Simulation summary

Formula	Symmetry	Theory	Result
Tb2Mo3Si4	P21/c	r²SCAN	mean Bader effective charge QB of Tb 1.41 e; mean Bader effective charge QB of Mo 0.21 e; mean Bader effective charge QB of Si -0.86 e
orthorhombic Mg₃Ti₂O₇	Cmc2₁, orthorhombic	r2SCAN + SOC	spin splitting ΔEVB 0.00 meV; spin splitting of the conduction band 10 meV